DFT results

At the r²SCAN+DMFT on the frontier bands at 600 K, paramagnetic level, Cs2V5O13 [I4mm] shows a PM-phase gap of the frontier-band model within DMFT of 1.78 eV and a persistent local magnetic moment (frontier-band DMFT) of 1 μB.